Computed values

Crystal, Space group, Case, Functional, Remark, Result, lab value
MoRh₂Al, P4/mmm, "(110) surface, 7.9 Å thick film", HSE06 hybrid DFT, -, calculated bandgap 0.00 eV, -
KCdScBr₆, P3̄1c, -, r2SCAN+rVV10, -, in-plane electron effective mass m*ab 1.6 m_e, -
SrLaMg2Rh, P4/mmm, -, r2SCAN meta-GGA, -, reflectivity at 450 nm 41 %; reflectivity at 550 nm 47 %; reflectivity at 633 nm 43 %; reflectivity at 650 nm 43 %, -
SnGe₂Si, I4̄2d, (102) surface, r2SCAN meta-GGA, -, specific surface energy 1.08 J/m^2, -
CePu₄O₁₀, I4/mmm, -, HSE06 hybrid DFT, -, calculated Eg^dir 2.80 eV, -
SrGeO₃, P1̄, "Cl incorporated on the O sublattice, Wyckoff position 2i (0.42, 0.1, 0.84)", r2SCAN with HSE06 band edges, -, transition level ε(+/−) measured from the VBM 3.87 eV; transition level ε(+/−) measured down from the CBM 1.38 eV, -
FeBr2, C2/m, -, r2SCAN+U+rVV10, -, energy above the ground-state hull 0.0 meV atom⁻¹; density 4.68 g/cc, FeBr2 (P-3m1): density = 4.636 g/cm³ (298 K)
bixbyite In₂O₃, Ia3̄, pair made of W incorporated on the In sublattice and Al incorporated on the In sublattice, HSE06 hybrid DFT, shallow levels aren't counted, stable charge state for all Fermi levels in the gap 3 e, -
Tl₂PbHfS₄, C2/c, -, r2SCAN+rVV10, -, electron effective mass m* 0.32 m_e, -
MgCd₂ZnSe₄, I4̄, "H interstitial defect, under the most favorable growth conditions for the defect", r2SCAN+rVV10 with HSE06 band edges, -, defect formation energy with EF halfway between the VBM and CBM 1.63 eV, -
film of rhombohedral Sr₂NBr(101̄4) on SiC(110) [F4̄3m], -, -, r2SCAN+rVV10, -, work of separation (WoS) 1.75 J/m^2; closest atomic contact across the interface 1.81 Å; interface dipole potential step ΔV -3.06 eV, -
film of monoclinic Ni₃Sn₄(100) on orthorhombic InS(100), -, -, r2SCAN+rVV10, this method failed a lab check: work of separation, work of separation (WoS) 1.63 J/m^2, -
alpha-NaVO3, C2/c, "(110) surface, 13.8 Å film", SOGGA, -, CBM depth below vacuum 3.86 eV, -
BaGaAlO₄, C2, -, r2SCAN meta-GGA, -, splitting of the top two valence bands 0.11 eV, -
Ti₂Ir, Fd3̄m, -, SevenNet-l3i5 (machine-learned potential), -, cell volume per atom 16.5 Å³/atom, -
Ba₃Ge₂, P4/mbm, -, r2SCAN meta-GGA, -, DOS(EF) 0.74 per eV per atom, -
LaMnInS₃, P2₁/m, -, r2SCAN + SOC, -, magnetocrystalline anisotropy K 0.064 MJ/m³; MAE 0.059 meV per magnetic atom, -
cubic Sr₂MgWO₆, -, p-type conduction, HSE06 + SOC, -, thermopower at 300 K for a doping level of 1e+18 cm⁻³ 722 uV/K; thermopower at 300 K for a doping level of 1e+19 cm⁻³ 524 uV/K; thermopower at 300 K for a doping level of 1e+20 cm⁻³ 328 uV/K; thermopower at 300 K for a doping level of 1e+21 cm⁻³ 151 uV/K, -
Mn₂TeS₆, C2/m, T = 600 K, r2SCAN+rVV10, -, lattice thermal conductivity (kL) 4.6 W/m·K; κ_lat without phonon-isotope scattering 4.6 W/m·K; lattice thermal conductivity of a polycrystal with 100 nm grains 3.3 W/m·K; lattice heat diffusivity 2.3 mm²/s; isochoric heat capacity per unit volume 1.95 MJ/(m³ K); heat-capacity-weighted anharmonic linewidth-to-frequency ratio in percent 2.5, -
Y₂MgPt₄Ga₃, P4̄m2, -, r2SCAN meta-GGA, -, number of electrons in occupied 4p states per Ga atom 2.5; barycentre of the filled part of the Ga 4p band referenced to the Fermi energy -3.53 eV, -
a-O₀.₅₇₁₄In₀.₁₄₂₉Ga₀.₁₄₂₉Zn₀.₁₄₂₉, -, "vacancy on the O site, mean over sites, Fermi level at the valence band's top, against O2 molecules", HSE06 hybrid DFT, this method failed its lab check; a learned potential made the glass; only 4 of 12 sites gave a value; the carrier often lies away from the defect, defect formation enthalpy in charge state +1 0.80 eV, -
BaAg₂GeS₃Se, P2₁, "biaxial ε∥ = -1%, (100) plane", HSE12, -, calculated bandgap 1.92 eV, -
TiPd₁₂In₃, P4/mmm, -, r2SCAN meta-GGA, -, Bader partial charge averaged over Ti sites 1.60 e; Bader partial charge averaged over Pd sites -0.34 e; Bader partial charge averaged over In sites 0.84 e, -
Ba₂ScPd₃Sb₄, P4̄m2, -, r2SCAN+rVV10, -, imaginary part of the dielectric constant due to interband transitions at 0.5 eV 51; imaginary part of the dielectric constant due to interband transitions at 0.75 eV 18; imaginary part of the dielectric constant due to interband transitions at 1 eV 12; imaginary part of the dielectric constant due to interband transitions at 1.25 eV 10; imaginary part of the dielectric constant due to interband transitions at 1.5 eV 9.5; imaginary part of the dielectric constant due to interband transitions at 2 eV 10, -
RbTlCdF₄, I4mm, -, r2SCAN meta-GGA, -, electron effective mass m* 0.59 m_e, -
MgAg2Ga8, C2/m, -, r2SCAN meta-GGA, -, closest Ga–Ga contact distance 2.63 Å; Ag–Ga nearest-neighbor distance 2.67 Å; Mg–Ag nearest-neighbor distance 2.71 Å, -
EuLaPd₂Sb₂, P3̄m1, -, r2SCAN meta-GGA, -, magnetic moment per atom 1.13 μ_B/atom, -
Ti₃O₅(SeO₃), P1, -, r2SCAN meta-GGA, -, Vzz at the Se nucleus -35.4 ×10²¹ V/m²; quadrupole asymmetry parameter for selenium 0.16, -
LaCo₂B₂, I4/mmm, -, r2SCAN meta-GGA, -, lightness (L*) 74; color coordinate a* 1; CIE b* 7; CIELAB chroma 7, -
Ta₃Nb₂, I4/mmm, -, r2SCAN meta-GGA, -, reflectivity at 450 nm 47 %; reflectivity at 550 nm 42 %; reflectivity at 633 nm 49 %; reflectivity at 650 nm 53 %, -
ScSnO₂F, P4mm, -, r2SCAN meta-GGA, -, Bader partial charge averaged over Sc sites 2.12 e; Bader partial charge averaged over Sn sites 1.44 e; Bader partial charge averaged over O sites -1.37 e; Bader partial charge averaged over F sites -0.83 e, -
Cu2AgAl3S6, C2, -, r2SCAN meta-GGA, -, cell volume per atom 19.2 Å³/atom, -